Calculated properties

Task: estimate the r²SCAN with HSE06 band edges result for the PtAl₂/3C-SiC (110) interface (remark: this method failed its lab check).
Answer: n-type SBH 0.94 eV and p-type SBH 1.29 eV

Task: estimate the r²SCAN result for Ca₂(O₂)F₂ [C2/m].
Answer: hole effective mass along a 1.1 m_0 and m*_h,b 1.8 m_0

Q: What does r²SCAN give for Sc₅Rh₄Si₁₀ [P4/mbm]?
A: The mean Bader charge on scandium atoms is 1.60 e, the mean Bader charge on rhodium atoms is -1.73 e and the mean Bader charge on silicon atoms is -0.11 e.

Q: What does r²SCAN give for YIrSi [Pnma]?
A: The mean Bader charge on yttrium atoms is 1.70 e, the mean Bader charge on iridium atoms is -1.78 e and the mean Bader charge on silicon atoms is 0.08 e.

Task: estimate the r²SCAN+rVV10 result for C₉H₆F₃N [P2₁/c].
Answer: nearest-neighbour C–H distance 1.08 angstrom, nearest-neighbour C–N distance 1.15 angstrom, nearest-neighbour C–F distance 1.35 angstrom and shortest C–C distance 1.39 angstrom

Q: What does r²SCAN give for Mn₂CoSn [Imm2]?
A: The average vacancy-set energy is 0.50 eV.

Q: What does r²SCAN with HSE06 band edges give for the Nb₅Si₃/GaN (0001) interface (remark: this method failed its lab check)?
A: The n-type SBH is 1.05 eV and the p-type SBH is 2.10 eV.

Task: estimate the r²SCAN result for CaHfPt2 [P4/mmm].
Answer: colour parameter L* 77, a* value 3, CIELAB b* 15 and CIELAB chroma C* 16

Task: estimate the r²SCAN result for MgCdS2 [I41/amd] (at 300 K).
Answer: 50% quantile of the κ_L-weighted phonon frequency distribution for a 100 nm grain size 74 1/cm and 90% quantile of the κ_L-weighted phonon frequency distribution for a 100 nm grain size 210 1/cm

Q: What does r²SCAN+U give for NiAs₂O₄ [P4₂/mbc] (for T = 300 K)?
A: The κ_lat (a axis) is 5.4 W/(m·K), the lattice thermal conductivity κ_l in the b direction is 5.4 W/(m·K) and the lattice part of the thermal conductivity along c is 9.9 W/(m·K).

Task: estimate the r²SCAN result for Y₆Cr₂InN₃ [C2/m] (remark: not the ground state).
Answer: N(E) within ~0.4 eV of E_F 0.530 states/eV per atom, electron spin polarization in an energy window around E_F 12.99 %, max. atomic spin moment m_s 4.311 μB and enthalpy of mixing ΔH_mix from the R-3m end members Y₂InN and Y₂CrN -11.82 meV/atom

Q: What does r²SCAN give for TaAu₃ [P4/mmm]?
A: The N(E) within ~0.2 eV of E_F is 0.514 states/eV per atom, the Fermi-surface average of v_F is 6.795 10⁵ m/s, the direction-averaged ω_p is 6.531 eV, the in-plane Drude plasma frequency is 7.112 eV, the unscreened plasma frequency along c is 5.176 eV and the direction-averaged ρλ is 9.048 10⁻¹⁶ Ω m².